- ZnLaSbO in P4/nmm, no. 129: r2SCAN mean phonon frequency 173 cm-1, Debye temperature from the first moment of the phonon density of states 332 K, largest gap in the phonon spectrum 51 cm-1, energy of zero-point lattice vibrations 32.2 meV per atom, gravimetric heat capacity at constant volume (298 K) 0.270 J/(g K)
- K(110)/Ta-ended TaN(10−12) (tungsten carbide structure) interface: r²SCAN+rVV10 ideal work of separation (W_sep) 1.11 J/m^2, work of adhesion (capped at twice the metal surface energy) 0.265 J/m^2, wetting angle 0 deg, interfacial distance 2.60 Å